Ba1 Ga2 O4 (Ama2, No. 40)
functional: r2SCAN+U
cell volume V: 441.8 Å³
number of formula units Z: 4
volume per atom: 15.78 Å³

In2 La1 Mg2 Y1 Zn4 (C222, No. 21)
functional: rMS-RPBEl
cell volume (Z = 2): 437.3 Å³

V3Ni2Si (Fd-3m)
functional: GGA-PBE
volume of the unit cell (Z = 16): 1200 Å³

Ni1 Ru1 (Pm3̄m, No. 221)
functional: GGA-PBE
unit cell volume: 24.78 Å³
number of formula units Z: 1
volume per atom: 12.39 Å³

Ba2 Cu1 O6 Tc1 (I4/mmm, No. 139)
functional: r²SCAN
volume of the unit cell: 265.0 Å³
number of atoms in the cell: 20

SrMo2O7 (Ibam)
functional: r²SCAN
volume of the conventional unit cell: 699.6 Å³
number of atoms in the cell: 40

Mg2Zn2SiGeO8 (Cm)
functional: PET-OMat-S+D3(BJ) (machine-learned potential)
volume of the conventional unit cell: 324.1 Å³
number of formula units Z: 2

As1 Li1 O2 (R3̄m, No. 166)
functional: LDA
cell volume (hexagonal axes): 121.9 Å³
number of atoms in the cell: 12

Hf2Ti2Si3 (C2/m)
functional: r²SCAN
unit-cell volume (14 atoms): 232.3 Å³
volume per atom: 16.59 Å³

Zn2InSbO6 (R3)
functional: HSE
volume of the unit cell (hexagonal axes): 339.6 Å³
number of formula units Z: 3

Cd1 Hg1 Se2 (R3m, No. 160)
functional: Stillinger-Weber (force field)
cell volume (hexagonal axes): 335.0 Å³
number of formula units Z: 3

KEuAu2Al2 (Cm)
functional: GGA-PBE
cell volume V: 291.7 Å³
number of formula units Z: 2

RbCuNpS3 (Cmcm)
functional: r²SCAN
unit-cell volume: 600.7 Å³
number of formula units Z: 4
volume per atom: 25.03 Å³

Ca1 La8 O24 Sc7 (P1̄, No. 2)
functional: GGA-PBEsol
volume of the unit cell (40 atoms): 532.0 Å³

Au2HfTe3 (P21/m)
functional: r2SCAN+rVV10
cell volume: 327.4 Å³
number of formula units Z: 2

B1 Ga1 N1 P1 (Pmn2₁, No. 31)
functional: GGA-PBEsol
unit cell volume: 92.85 Å³
number of formula units Z: 2
volume per atom: 11.61 Å³

Al1 Be1 Ga1 O4 (R3̄, No. 148)
functional: r²SCAN
unit cell volume (hexagonal axes): 1347 Å³
number of atoms in the cell: 126

α-YC₂
functional: r2SCAN+D3(BJ)+SOC
volume of the conventional unit cell: 82.60 Å³
number of formula units Z: 2
volume per atom: 13.77 Å³

Br4 Cl2 Ru1 Tl2 (C2/m, No. 12)
functional: r²SCAN
volume of the unit cell (18 atoms): 523.1 Å³
volume per atom: 29.06 Å³

Au1 Pd3 Sr4 Zn4 (Pm, No. 6)
functional: GGA-PBEsol
cell volume V: 262.2 Å³
number of atoms in the cell: 12

Mg6 S4 Se1 Te1 (P3, No. 143)
functional: PET-OMat-S (machine-learned potential)
unit cell volume (12 atoms): 303.9 Å³
volume per atom: 25.32 Å³

Al1 As2 Ga1 (R3̄m, No. 166)
functional: GGA-PBEsol
cell volume V (hexagonal axes): 222.2 Å³
number of formula units Z: 3
volume per atom: 18.51 Å³

Bi1 Cu1 Fe1 (P4/nmm, No. 129)
functional: r²SCAN
unit cell volume: 105.4 Å³
number of atoms in the cell: 6
volume per atom: 17.57 Å³

BaRhCu2 (R-3m)
functional: HSE03+SOC
unit cell volume (hexagonal axes): 262.6 Å³
number of atoms in the cell: 12